MnCo4Tl2In (Pmmm)
functional: r²SCAN
remark: another spin order may be lower
total magnetic moment per formula unit: 9.64 μB

CrNi₇ intermetallic (P4/mmm, No. 123)
functional: PBEsol
magnetic moment: 0.02 μB per formula unit

Ni₂MnPtO₈ (nickel manganese platinum oxide) (P2/m, No. 10)
functional: r2SCAN+U
magnetic moment per formula unit: 3.0 μB

In₅As₃P₂ (R3m, No. 160)
functional: r2SCAN+rVV10
total spin moment: 0.00 μB per formula unit

FeCuP (P4/nmm)
functional: r²SCAN
net magnetic moment: 0.00 μB per formula unit

Co6O5F7 (P1)
functional: r2SCAN+U
magnetic moment per formula unit: 1.00 μB

GdAuSTe (R-3m, No. 166)
functional: HSE06+D3(BJ)
remark: another spin order may be lower
magnetic moment: 7.0 μB/formula unit

CaMg₂Ni₉ intermetallic (R-3m, No. 166)
functional: PBE
magnetic moment per formula unit: 0.00 μB

NaZnBi₆ intermetallic (Amm2, No. 38)
functional: r²SCAN
total magnetic moment: 0.00 μB per formula unit

RhNi2 (P-3m1)
functional: r2SCAN+rVV10
remark: another spin order may be lower
total magnetic moment per formula unit: 2.22 μB

Mg₃CdS₄ (magnesium cadmium sulfide) (P-43m, No. 215)
functional: HSE06
magnetic moment: 0.00 μB per formula unit

Gd₂Mn₂Cl (gadolinium manganese chloride) (R-3m, No. 166)
functional: PBE
magnetic moment per formula unit: 14.53 μB